Calculations on tetragonal SrCu₂O₂ (I4₁/amd, #141) with hybrid DFT (HSE06) yield a CBM effective mass of 0.36 m_0. With DFT (r2SCAN), we obtain for Na3Sr2TaO6 (C2/m) a CBM effective mass of 0.54 m_0.